{"formula": "Cm2H4Te", "sg": "R-3m", "xc": "r²SCAN", "absolute local spin moment on curium including SOC [μB]": 6.13}